Simulation summary

Formula & Space group & Method & Cell volume [Å³] & Number of formula units Z \\
\hline
W3Pt2Al4 & C222 & DFT (PBEsol) & 271.2 & 2 \\